First-principles data

1. orthorhombic HfGeSi2O8 (space group Immm): r2SCAN (remark: doubtful: two programs disagree under PBEsol) ⟨d⟩ from the Hf site to its 6 NNs 2.020 angstrom